- intermetallic Mg<sub>4</sub>AuAl [I422]: EAM (force field) (remark: doubtful: it relaxed to a cell whose proportions differ from the given one's by over 8%) lowest optical phonon at the zone centre (negative if imaginary) 77.96 cm⁻¹
- cubic double perovskite Ba<sub>2</sub>BiTaO<sub>6</sub>, electron carriers: r2SCAN with spin–orbit coupling Seebeck coefficient at 300 K (doping 1e+18 per cm³) -541 μV/K, Seebeck coefficient at 300 K (doping 1e+19 per cm³) -344 μV/K, Seebeck coefficient at 300 K (doping 1e+20 per cm³) -163 μV/K, Seebeck coefficient at 300 K (doping 1e+21 per cm³) -55 μV/K
- europium beryllium oxide Eu<sub>3</sub>BeO<sub>5</sub> [Pnma]: r2SCAN states at the Fermi level per eV per atom of its element (Eu 5d) 0.036, states at the Fermi level per eV per atom of its element (Eu 4f) 3.41, states at the Fermi level per eV per atom of its element (O 2p) 0.12
- Zr4N5 [I4/m], -0.8% biaxial strain in the (001) plane: PET-OMAD-S (machine-learned potential) volume 12.7 Å³/atom
- Zr2Nb [P4/nmm]: r2SCAN unscreened plasma energy of free electrons 5.21 eV, least unscreened plasma energy over polarisations 3.68 eV, lowest plasmon 17.77 eV, plasmonic quality −ε1/ε2 at 633 nm 0.45, sunlight absorbed by an opaque piece 34 %, daylight through a 10 nm film 28 %
- magnesium vanadium fluoride MgVF<sub>5</sub> [P2<sub>1</sub>/c]: r2SCAN+U Curie temperature 1.3 K, mean field temperature 1.7 K, Curie Weiss temperature 1.7 K, magnon bandwidth 0.74 meV, spin wave stiffness 1.5 meV Å², exchange stiffness 0.01 pJ/m
- barium zinc germanide BaZnGe [P6<sub>3</sub>/mmc]: r2SCAN with spin–orbit coupling (remark: The undoped crystal's own electrons and holes change the coefficient by 10 μV/K or more up to 10²¹ per cm³ at 300 K, up to 10²¹ at 600 K and up to 10²¹ at 900 K, and the second set's often at heavier doping and lower temperature too. Those values, of which some even have their sign reversed, hang on the overlap, and on giving electrons and holes the same relaxation time. r2SCAN can close a real gap. HSE06 gives these bands no gap) undoped Seebeck coefficient (300 K) -2 μV/K, undoped Seebeck coefficient (600 K) -4 μV/K, undoped Seebeck coefficient (900 K) -1 μV/K
- manganese copper germanide Mn<sub>3</sub>Cu<sub>3</sub>Ge<sub>2</sub> [P-6m2]: r2SCAN density 7.92 g/cm³, energy above competing phases 79 meV/atom, cohesive energy 3.68 eV/atom, states at Fermi level 0.36 per eV per atom
- niobium palladium selenide Nb<sub>2</sub>Pd<sub>3</sub>Se<sub>8</sub> [Pbam], Pd<sub>i</sub>, at the defect's most favorable μ limit: r2SCAN with HSE06 band edges (remark: further charges may be stable) formation energy with Fermi level in mid gap 0.52 eV
- MgPd8Al2 [Immm]: r2SCAN elastic constant (C11) 218 GPa, elastic constant (C12) 125 GPa, elastic constant (C13) 130 GPa, elastic constant (C22) 204 GPa, elastic constant (C23) 133 GPa, elastic constant (C33) 176 GPa
- B2 Cs2 Hf1 O9 W1 [P2<sub>1</sub>2<sub>1</sub>2<sub>1</sub>]: r2SCAN bulk modulus 29 GPa
- Ti2TaPt9 [P4/mmm]: r2SCAN sizes of spin moments (with spin-orbit coupling, Ti) 0.27 μB